| formula | symmetry | system | functional | result |
|---|---|---|---|---|
| μ-Nb7Co6 | - | (10-14) facet | DFT (r2SCAN) | work function 4.07 eV |
| TaNbAsP | No. 7 | - | DFT-PBEsol | lowest optical phonon at the zone centre (negative if imaginary) 116.0 cm⁻¹ |
| Sb2O3 (antimony trioxide) | No. 186 | at 12 GPa | hybrid DFT (HSE06) | mean electron effective mass 0.32 m_e |
| MoO2 (molybdenum dioxide) | No. 225 | at 300 K | r2SCAN+U | lattice thermal conductivity 41 W/(m K); isotopically pure lattice thermal conductivity 43 W/(m K); lattice thermal conductivity in 100 nm grains 23 W/(m K); lattice thermal diffusivity 14 mm²/s; isochoric heat capacity 2.92 MJ/(m³ K); heat capacity weighted anharmonic linewidth percent of frequency 1.1 |
| Ni2MnGa | I4/mmm | - | DFT (r2SCAN) | states at the Fermi level per eV per atom of its element (Ni 3d) 0.33; states at the Fermi level per eV per atom of its element (Mn 3d) 0.27; states at the Fermi level per eV per atom of its element (Ga 4s) 0.044; states at the Fermi level per eV per atom of its element (Ga 4p) 0.29 |
| TlNdP4O12 | No. 14 | - | DFT (r2SCAN) | electrons per atom (filled shells, Tl 6s) 1.9; band centre from the valence band top (filled shells, Tl 6s) -1.81 eV; electrons per atom (filled shells, Tl 6p) 0.4; band centre from the valence band top (filled shells, Tl 6p) -2.43 eV; electrons per atom (filled shells, Nd 5d) 1.1; band centre from the valence band top (filled shells, Nd 5d) -3.45 eV |
| Na2CdUSe4 | No. 10 | - | r2SCAN+rVV10 | hole mass (along b) 0.62 m_e; hole mass (at 9° from a) 30 m_e |
| Sc4Zn3Al | No. 166 | - | DFT (r2SCAN) | elastic constant (C11) 170 GPa; elastic constant (C12) 48.2 GPa; elastic constant (C13) 27.3 GPa; elastic constant (C33) 192 GPa; elastic constant (C44) 44.9 GPa; elastic constant (C14) -25.9 GPa |
| Ba4SrO5 | No. 166 | - | r2SCAN+rVV10 | shear modulus 41 GPa; Young's modulus 106 GPa |
| InAsS3 | No. 36 | - | r2SCAN+rVV10 | highest mode slope 3.6 cm-1/GPa; highest mode Gruneisen parameter 0.34; least Gruneisen parameter of modes from 50 cm-1 0.19; bulk modulus 32 GPa |
| BiCoO3 (bismuth cobaltite) | No. 62 | (001) facet, 10.6 Å film | hybrid DFT (HSE06) | surface electron affinity 3.44 eV |
| CsPO3 (cesium metaphosphate) | No. 14 | - | r2SCAN, under hydrostatic pressure | bulk modulus under hydrostatic pressure 27 GPa |
| W4Mo4Cr | No. 69 | - | HSE12s | computed band gap 0.00 eV |
| Hf2Ni2AlSb | No. 122 | - | DFT (r2SCAN) | largest longitudinal e 0.26 C/m²; largest longitudinal d 1.6 pC/N; largest shear d 2.9 pC/N; size of hydrostatic d 0.0 pC/N; largest longitudinal g 7.3 mV m/N; largest thickness coupling k2 0.1 % |
| Lu(SeO3)Cl | No. 62 | - | DFT (r2SCAN) | mean Bader basin volume (Lu) 12.1 Å³; mean Bader basin volume (Se) 16.1 Å³; mean Bader basin volume (Cl) 32.2 Å³; mean Bader basin volume (O) 15.4 Å³ |
| Ba2La2O5 | No. 62 | conduction electrons | HSE06+SOC | highest power factor over relaxation time (300 K) 2.9 ×10¹⁰ W/(m K² s); highest power factor over relaxation time (600 K) 7.3 ×10¹⁰ W/(m K² s); highest power factor over relaxation time (900 K) 12 ×10¹⁰ W/(m K² s) |